Calculated properties

monoclinic In2GaAlN4 (P21, No. 4) was studied in r2SCAN, where its unit cell volume equals 208.6 Å³, its number of atoms in the cell equals 16 and its volume per atom equals 13.04 Å³. Within PBE, orthorhombic SiC (Cmc21, No. 36) is found to have a unit cell volume (Z = 20) of 426.8 Å³. Within r2SCAN, orthorhombic TbNiGe3 (Cmmm, No. 65) is found to have a unit cell volume of 357.2 Å³ and a number of atoms in the cell of 20. trigonal TiSnTe4 (P3m1, No. 156) was studied in PBE+D3(BJ), where its unit cell volume equals 170.9 Å³ and its number of atoms in the cell equals 6. Within LDA, trigonal Ti2SeS2Te (P3m1, No. 156) is found to have a unit cell volume of 124.1 Å³ and a number of formula units Z of 1. Within HSE06, rhombohedral LaCr2AlO6 (R3, No. 146) (remark: not the ground state) is found to have a unit cell volume (hexagonal axes, Z = 3) of 321.2 Å³ and a volume per atom of 10.71 Å³. Within PBEsol, Cd2BN2Cl (C2/c) is found to have a unit cell volume of 414.0 Å³ and a number of formula units Z of 4. Within HSE06, orthorhombic SrGa4Se7 (Pmn21, No. 31) is found to have a unit cell volume (Z = 2) of 662.6 Å³. zinc-blende BP was studied in PBE+D3(BJ), where its unit cell volume equals 93.57 Å³, its number of atoms in the cell equals 8 and its volume per atom equals 11.70 Å³. Dy4GaSbS9 (Aea2) was studied in AM05, where its unit cell volume equals 2544 Å³ and its number of formula units Z equals 8. monoclinic PtTeBr2 (P21/m, No. 11) was studied in rev-vdW-DF2, where its unit cell volume (Z = 2) equals 233.4 Å³. hexagonal Laves phase FeBe2 was studied in r2SCAN, where its unit cell volume (12 atoms) equals 103.6 Å³. Within BEEF-vdW, rhombohedral Nb3W3PtAl (R3, No. 146) is found to have a unit cell volume (hexagonal axes) of 399.5 Å³, a number of formula units Z of 3 and a volume per atom of 16.65 Å³. Al was studied in PBE, where its unit cell volume (4 atoms) equals 66.08 Å³. orthorhombic IrVO4 (Cmcm, No. 63) was studied in r²SCAN+U, where its unit cell volume (24 atoms) equals 296.4 Å³ and its volume per atom equals 12.35 Å³. Within PET-OMat-S (machine-learned potential), ZrTiSi2 (P21/m) is found to have a unit cell volume of 131.4 Å³ and a number of formula units Z of 2. Within PBE, epsilon-FeSi-type NiSi is found to have a unit cell volume of 92.31 Å³ and a number of formula units Z of 4. BaSrLa4Ca2O10 (I422) was studied in r2SCAN, where its unit cell volume equals 593.6 Å³ and its number of atoms in the cell equals 36. orthorhombic SrLaCuN2 (Cmcm, No. 63) was studied in r2SCAN, where its unit cell volume equals 356.4 Å³ and its number of atoms in the cell equals 20. trigonal CdHg2Zn3Te6 (P31m, No. 157) was studied in MACE-MPA-0 (machine-learned potential), where its unit cell volume equals 398.9 Å³ and its number of formula units Z equals 1. rhombohedral CdZnO2 (R3m, No. 160) was studied in PBEsol, where its unit cell volume (hexagonal axes) equals 167.0 Å³, its number of formula units Z equals 3 and its volume per atom equals 13.92 Å³. Within HSE06, tetragonal Sr2OTe (P4/nmm, No. 129) is found to have a unit cell volume of 217.4 Å³ and a number of atoms in the cell of 8. tetragonal ZnGa2SiAs4 (I-42m, No. 121) was studied in OFR2, where its unit cell volume (Z = 2) equals 349.0 Å³. Ba2Fe2Rh2SbAs3 (C2) was studied in HSE06, where its unit cell volume (20 atoms) equals 424.6 Å³ and its volume per atom equals 21.23 Å³. Within SevenNet-0 (machine-learned potential), hexagonal NiAgCu2In2 (P-6m2, No. 187) is found to have a unit cell volume (Z = 1) of 96.94 Å³. Within r²SCAN+rVV10, SnGeAs2 (R3m) is found to have a unit cell volume (hexagonal axes, 12 atoms) of 317.0 Å³. Y4CS3 (I4/mmm) was studied in r2SCAN, where its unit cell volume equals 322.7 Å³ and its number of formula units Z equals 2. monoclinic Ga2O3 was studied in PBE, where its unit cell volume equals 219.2 Å³ and its number of formula units Z equals 4. Within HSE06, tetragonal Zn5Cu4 (I4/mmm, No. 139) is found to have a unit cell volume (Z = 2) of 238.2 Å³. Within GAM, Ba2SrIrO6 (Fm-3m) is found to have a unit cell volume (40 atoms) of 655.4 Å³ and a volume per atom of 16.39 Å³. Within PBE, Ba2EuPt2 (P-3m1) is found to have a unit cell volume of 188.8 Å³ and a number of formula units Z of 1. tetragonal BaMgGa3 (I-4m2, No. 119) was studied in PBEsol, where its unit cell volume (10 atoms) equals 230.0 Å³.